Computed values

Within TM, InAl2P3 (space group C2/m) (at 1 GPa) (remark: doubtful) is found to have a mean electron effective mass of 0.24 electron masses. Within r2SCAN+rVV10, CsRbTiS3 (space group C2/m) is found to have a distance to the next valence band of 0.00 eV. Within r2SCAN+rVV10 shifted to the HSE06 gap, Ca2PBr (space group R-3m) is found to have a theoretical onset above band gap of 0.35 eV, an onset of direct absorption at 10 per μm of 2.94 eV, a direct absorption at 589 nm of 0.00 per μm and an efficiency of an ideal solar cell 0.5 μm thick by direct absorption of 8.1 %. monoclinic FeAsO4 (temperature: 600 K) was studied in r2SCAN+U, where its frequency below which heat is carried in 100 nm grains (50%) equals 65 cm-1 and its frequency below which heat is carried in 100 nm grains (90%) equals 233 cm-1. Within r2SCAN+U, La2CuCoO6 (space group R-3) is found to have an effective density of valence states at 300 K of 5.9e+19 per cm³, a distance to the next valence band of its spin of 0.03 eV and a distance to the valence top of the other spin of 0.12 eV. Rb3Bi3SnS8 (space group R-3m) was studied in r2SCAN, where its r2SCAN gap without the coupling equals 1.38 eV. Within r2SCAN+rVV10, Ca6RhPt (space group Amm2) is found to have a width of hyperbolic range of 0.00 eV and a mean interband ε2 from 800 to 2500 nm of 31. Hf2AsS2 (space group R-3m) was studied in r2SCAN+rVV10, where its nearest neighbours (Hf–S) equals 2.54 Å and its nearest neighbours (Hf–As) equals 2.69 Å.